Simulation summary

According to RPBE, Ag2CdLi (Fm-3m, cubic) has a unit-cell volume (Z = 4) of 301.6 Å³ and a volume per atom of 18.85 Å³.